First-principles data

Q: What does GGA-PBEsol give for 3C-Ag (9 GPa)?
A: The bulk modulus is 170 GPa.
In the lab, Ag (fcc, Fm-3m) at ambient pressure shows a bulk modulus of 103 GPa (isothermal).

Q: What does r2SCAN+U give for Al$_5$CrO$_6$(OH)$_6$ (Pm)?
A: The bulk modulus is 174 GPa.

Task: estimate the GGA-PBEsol result for Nb3VFe4Sb4 (P-43m).
Answer: bulk modulus 182 GPa

Task: estimate the PET-OMAD-S (machine-learned potential) result for TaMo (Pm-3m).
Answer: bulk modulus 215 GPa